Calculations on monoclinic Rb(O<sub>2</sub>)<sub>3</sub> [C2/c] with DFT (r2SCAN) yield a density of 2.77 g/cm³, an energy above competing phases of -12 meV/atom and a cohesive energy of 2.94 eV/atom. With DFT (r2SCAN), we obtain for trigonal Ti<sub>2</sub>Ru<sub>2</sub>Si [P3m1] a density of 7.80 g/cm³, an energy above competing phases of 47 meV/atom, a cohesive energy of 6.17 eV/atom and a states at Fermi level of 0.14 per eV per atom. Calculations on amorphous Ge25Sb25Te26Se24 with r²SCAN+rVV10 (remark: a learned potential made the glass) yield a density of 5.428 g/cm³, a Young's modulus of 26.058 GPa, a mean coordination of 2.830, a mean bond length of 2.678 Å and a formation energy of -0.034 eV/atom. With r²SCAN+U, we obtain for tetragonal TiRu<sub>2</sub>O<sub>6</sub> [P4<sub>2</sub>/mnm] a density of 6.04 g/cm³ and an energy above competing phases of 39 meV/atom. Calculations on amorphous Ge49S37Se14 with r²SCAN+rVV10 (remark: a learned potential made the glass) yield a density of 3.96 g/cm³. Calculations on hexagonal CaGa<sub>2</sub> [P6<sub>3</sub>/mmc] with r²SCAN+rVV10 yield a density of 4.81 g/cm³, an energy above competing phases of -38 meV/atom, a cohesive energy of 3.38 eV/atom and a states at Fermi level of 0.09 per eV per atom. Calculations on monoclinic Sr<sub>3</sub>B<sub>2</sub>S<sub>6</sub> [C2/c] with r²SCAN+rVV10 yield a density of 3.13 g/cm³, an energy above competing phases of -11 meV/atom and a cohesive energy of 4.96 eV/atom. Calculations on Ga2Te3 [I41md] with hybrid DFT (HSE06) yield a density of 4.783 g/cm³, a mean distance to the nearest neighbour of 2.604 Å, a lattice constant a of 7.761 Å, a lattice constant c of 12.04 Å and a mean distance from Ga to its 4 nearest neighbours of 2.648 Å. Experiment gives Ga2Te3 (sphalerite, F-43m) a density of 5.75 g/cm³. With DFT (r2SCAN), we obtain for tetragonal YTaIr<sub>2</sub>Sb<sub>2</sub> [I-42d] a density of 11.61 g/cm³, an energy above competing phases of 7 meV/atom and a cohesive energy of 6.12 eV/atom. With r²SCAN+rVV10, we obtain for orthorhombic RaB<sub>2</sub>O<sub>4</sub> [Pnnm] a density of 5.97 g/cm³, an energy above competing phases of -33 meV/atom and a cohesive energy of 6.57 eV/atom. Calculations on triclinic W<sub>2</sub>S<sub>5</sub> [P1] with r²SCAN+rVV10 yield a density of 6.47 g/cm³, an energy above competing phases of 14 meV/atom and a cohesive energy of 5.37 eV/atom. Calculations on tetragonal La<sub>4</sub>BiAs<sub>3</sub> [I4/mmm] with r²SCAN+rVV10 yield a density of 6.58 g/cm³, an energy above competing phases of 47 meV/atom, a cohesive energy of 5.24 eV/atom and a states at Fermi level of 0.04 per eV per atom. Calculations on amorphous Hf40Zr36Al24 oxide with r²SCAN+rVV10 (remark: a learned potential made the glass) yield a density of 6.841 g/cm³, a Young's modulus of 149.773 GPa, a mean coordination of the cations of 6.024, a mean bond length of 2.064 Å and a formation energy of -3.588 eV/atom. With r²SCAN+rVV10, we obtain for CdAs2 [P-3m1] a density of 6.73 g/cm³, an energy above competing phases of 209 meV/atom, a cohesive energy of 2.41 eV/atom and a states at Fermi level of 0.34 per eV per atom. Measurements on CdAs2 (tetragonal, I4122) find a density of 5.8 g/cm³. With r²SCAN+D3(BJ), we obtain for orthorhombic C<sub>10</sub>H<sub>6</sub>P<sub>4</sub>O<sub>4</sub> [Fmmm] a density of 1.595 g/cm³, a mean distance to the nearest neighbour of 1.252 Å, a lattice constant a of 6.446 Å, a lattice constant b of 11.19 Å, a lattice constant c of 18.13 Å and a mean distance from the P site to its first shell of neighbours of 1.728 Å. With DFT (r2SCAN), we obtain for BeGeN2 [Pna21] a density of 4.96 g/cm³, an energy above competing phases of -161 meV/atom and a cohesive energy of 5.08 eV/atom. Calculations on monoclinic Pd<sub>5</sub>Te<sub>4</sub> [P2<sub>1</sub>] with r²SCAN+rVV10 yield a density of 8.97 g/cm³, an energy above competing phases of 13 meV/atom, a cohesive energy of 3.95 eV/atom and a states at Fermi level of 0.43 per eV per atom. Calculations on triclinic MoGa<sub>2</sub>B [P-1] with DFT (r2SCAN) yield a density of 7.47 g/cm³, an energy above competing phases of 157 meV/atom, a cohesive energy of 4.50 eV/atom and a states at Fermi level of 0.29 per eV per atom. Calculations on orthorhombic Gd<sub>2</sub>Ni<sub>2</sub>In [Cmmm] with DFT (r2SCAN) yield a density of 8.76 g/cm³, an energy above competing phases of -22 meV/atom, a cohesive energy of 4.43 eV/atom and a states at Fermi level of 0.60 per eV per atom. With DFT (r2SCAN), we obtain for rhombohedral thallium(I) hexafluorophosphate [R-3] a density of 5.040 g/cm³, a mean distance to the nearest neighbour of 1.790 Å, a lattice constant c of 7.424 Å and a mean distance from the P site to its 6 nearest neighbours of 1.619 Å. As measured, TlPF6 (cubic, Fm-3m) has a density of 4.6 g/cm³. With r²SCAN+rVV10, we obtain for amorphous arsenic-selenium-sulfur (33 at.% As, 43 at.% Se and 24 at.% S) (remark: a learned potential made the glass) a density of 3.90 g/cm³. Calculations on triclinic AgSbTe<sub>3</sub> [P-1] with r²SCAN+rVV10 yield a density of 6.91 g/cm³, an energy above competing phases of 12 meV/atom, a cohesive energy of 2.77 eV/atom and a states at Fermi level of 0.15 per eV per atom. With DFT (r2SCAN), we obtain for cobalt-niobium-hafnium-silicon metallic glass (55 at.% Co, 20 at.% Nb, 10 at.% Hf and 15 at.% Si) (remark: a learned potential made the glass) a density of 9.15 g/cm³. Calculations on Pb2TiO4 [P42/mbc] with DFT (r2SCAN) yield a density of 7.67 g/cm³, an energy above competing phases of 22 meV/atom and a cohesive energy of 5.23 eV/atom. Calculations on tetragonal MgCr<sub>2</sub>As<sub>2</sub> [P4<sub>2</sub>/nmc] with r²SCAN+rVV10 yield a density of 4.50 g/cm³, an energy above competing phases of 239 meV/atom, a cohesive energy of 3.33 eV/atom and a states at Fermi level of 0.59 per eV per atom. Calculations on monoclinic CdHgMg<sub>4</sub>S<sub>2</sub>Te<sub>3</sub>Se [Cm] (2/2 superlattice) with hybrid DFT (HSE06) yield a density of 4.436 g/cm³, a mean distance to the nearest neighbour of 2.590 Å, a lattice constant a of 22.62 Å, a lattice constant b of 4.359 Å, a lattice constant c of 15.08 Å and a β of the conventional cell of 109.4 °. Calculations on tetragonal MgScAuPt [P4mm] with DFT (r2SCAN) yield a density of 10.85 g/cm³, a mean distance to the nearest neighbour of 2.807 Å, a lattice constant a of 3.295 Å, a lattice constant c of 6.505 Å and a mean distance from the Au site to its 14 nearest neighbours of 3.053 Å. With DFT (r2SCAN), we obtain for L12 TiCo<sub>3</sub> [Pm-3m] (+1.5% isotropic strain within the (001) plane) (remark: doubtful) a density of 8.052 g/cm³, a mean distance to the nearest neighbour of 2.524 Å, a shortest distance from Ti to its first shell of neighbours of 2.524 Å, a longest distance from Ti to its first shell of neighbours of 2.574 Å and a strain normal to the (001) plane of -2.487 %. Calculations on a-ZTO (Zn:Sn = 65:35) with r²SCAN+rVV10 (remark: a learned potential made the glass) yield a density of 6.08 g/cm³. With rVV10, we obtain for monoclinic MoTiSe<sub>2</sub>Te<sub>2</sub> [P2/m] a density of 6.282 g/cm³, a mean distance to the nearest neighbour of 2.651 Å, a lattice constant a of 6.169 Å, a lattice constant b of 3.569 Å, a lattice constant c of 6.696 Å and a β of the conventional cell of 93.23 °. With DFT (r2SCAN), we obtain for orthorhombic Sc<sub>3</sub>SbO<sub>7</sub> [C222<sub>1</sub>] a density of 4.84 g/cm³. Calculations on Ca2Ni3AlP4 [P-4m2] with DFT (r2SCAN) yield a density of 4.51 g/cm³.